{"compound": "Pr2ScRhO6", "space_group": "#14", "method": "r²SCAN", "E_f [eV/atom]": -3.05}
{"compound": "K2TaSbO6", "space_group": "#225", "method": "r²SCAN", "E_f [eV/atom]": -2.34}
{"compound": "Sr2Au", "space_group": "#164", "method": "HSE", "volume [Å3/atom]": 43.2}
{"compound": "CaPt3P", "space_group": "#107", "method": "r²SCAN", "interband part of Im ε(ω) at a photon energy of 0.5 eV": 48, "interband part of Im ε(ω) at a photon energy of 0.75 eV": 31, "interband part of Im ε(ω) at a photon energy of 1 eV": 21, "interband part of Im ε(ω) at a photon energy of 1.25 eV": 23, "interband part of Im ε(ω) at a photon energy of 1.5 eV": 26, "interband part of Im ε(ω) at a photon energy of 2 eV": 20}
{"compound": "Rh2PdAuNi4Ge4", "space_group": "#107", "system": "ε_biax = -0.8% in the (001) plane", "method": "r²SCAN", "remark": "without LO-TO splitting", "maximum zone-center phonon frequency (no LO-TO splitting) [1/cm]": 315}
{"compound": "anorpiment (As2S3)", "space_group": "#2", "system": "at a pressure of 0.5 GPa", "method": "HSE06+D3(BJ)", "electron effective mass m* [m₀]": 0.70}
{"compound": "AlGa3NPAs2", "space_group": "#8", "method": "HSE", "volume [Å3/atom]": 18.7}
{"compound": "Fe3Co3Ni", "space_group": "#107", "method": "SevenNet-l3i5 (machine-learned potential)", "remark": "doubtful: it relaxed to a cell whose proportions differ from the given one's by over 8%", "volume [Å3/atom]": 11.4}
{"compound": "KDyMo2O8", "space_group": "Pbcn", "method": "r²SCAN", "oxygen 2p occupation number per atom": 4.8, "mean energy of the filled oxygen 2p states measured from the valence band edge [eV]": -2.03}
{"compound": "La4GaAl", "space_group": "#12", "method": "r²SCAN", "modulus of rigidity [GPa]": 22.4, "elastic modulus (E) [GPa]": 55.6, "Poisson's coefficient ν": 0.24, "density ρ [g/cm³]": 6.09, "incompressibility K [GPa]": 33.4, "A^U": 0.72}
{"compound": "Na2ZnSn2S6", "space_group": "#43", "measured": "band gap 2.71 eV (orthorhombic)", "method": "optB88-vdW", "calculated energy band gap [eV]": 1.59}
{"compound": "YFe2GaC", "space_group": "Cmcm", "method": "r²SCAN", "remark": "metallic, and in good metals electrons carry most of the heat", "B/G ratio": 2.23, "longitudinal sound velocity [km/s]": 5.55, "transverse sound velocity [km/s]": 2.94, "vm [km/s]": 3.29, "Debye characteristic temperature [K]": 403, "minimum lattice thermal conductivity [W/(m·K)]": 1.1}
{"compound": "Y4Se3S2", "space_group": "#12", "method": "r²SCAN+rVV10", "average Bader volume of Y [Å³]": 15.3, "average Bader volume of Se [Å³]": 33.6, "average Bader volume of S [Å³]": 32.4}
{"compound": "Zn3MoO4", "space_group": "#115", "method": "r²SCAN+U", "density ρ [g/cm³]": 5.93, "E_hull (compound itself excluded from the hull) [meV per atom]": 77}
{"compound": "Fe2Pt2Cu", "space_group": "#12", "method": "r²SCAN", "principal component of the electric field gradient at the iron site [×10²¹ V/m²]": -3.33, "electric field gradient asymmetry η at the iron nucleus": 0.00, "principal component of the electric field gradient at the copper site [×10²¹ V/m²]": 3.37, "electric field gradient asymmetry η at the copper nucleus": 0.09, "magnitude of the Cu quadrupole coupling constant [MHz]": 17.9, "highest nuclear quadrupole resonance frequency of copper [MHz]": 8.97}
{"compound": "BaV2As2", "space_group": "#139", "method": "r²SCAN", "principal component of the electric field gradient at the barium site [×10²¹ V/m²]": -9.62, "electric field gradient asymmetry η at the barium nucleus": 0.00, "magnitude of the Ba quadrupole coupling constant [MHz]": 54.9, "highest nuclear quadrupole resonance frequency of barium [MHz]": 27.4, "principal component of the electric field gradient at the vanadium site [×10²¹ V/m²]": 0.70, "electric field gradient asymmetry η at the vanadium nucleus": 0.00}
{"compound": "GaN/Sc0.8Y0.2O1.5 interface", "method": "r²SCAN with hybrid band edges", "remark": "a learned potential made the glass", "valence band discontinuity ΔEv (positive if higher in GaN) [eV]": 1.034}
{"compound": "Be15VS16", "space_group": "R3m", "method": "r²SCAN", "remark": "the magnetic order is undecided", "magnetization M [μB per atom]": 0.09}
{"compound": "Cu2MgV2O8", "space_group": "#14", "method": "r²SCAN+U", "molecular-field ordering temperature [K]": 15, "TCW [K]": -8.8, "bandwidth of the spin-wave dispersion [meV]": 9.0, "maximum spin wave speed c_max [km/s]": 3.7}
{"compound": "HfZrTi2Te8", "space_group": "P2/m", "system": "1 + 1 superlattice", "method": "HSE06+D3(BJ)", "density of states within about 0.4 eV of the Fermi energy [states/eV per atom]": 0.249}
{"compound": "BaZn3", "space_group": "#63", "method": "r²SCAN", "elastic modulus c44 [GPa]": 7.7, "elastic modulus c55 [GPa]": 31.2, "elastic modulus c66 [GPa]": 16.8}
{"compound": "tetragonal FePt (101)/monoclinic La2SiO5 (010)", "method": "r²SCAN+rVV10", "remark": "this method failed a lab check: work of separation", "work of separation W_sep [J m-2]": 1.33}
{"compound": "Pd6Au5In", "space_group": "#71", "method": "r²SCAN", "E_f [eV/atom]": -0.24}
{"compound": "CuGe3Se4", "space_group": "#31", "method": "r²SCAN", "centre of gravity of the occupied Se 4p states with respect to the Fermi energy [eV]": -3.52}